Simulation summary

formula & symmetry & case & functional & remark & surface energy [J/m²] \\
\hline
tetragonal Sn4Sb(301) surface & I41/a & - & r²SCAN & - & 0.28 \\
rhombohedral Rb3Ag3P2(0001) surface & R-3m & - & r²SCAN+rVV10 & may be polar & 0.51 \\
Ag2HgSiTeS3 & Cm & (001) surface & r²SCAN+rVV10 & may be polar & 0.92 \\
Au3TaTe4 & P-43m & (100) surface & r²SCAN+rVV10 & may be polar & 0.53 \\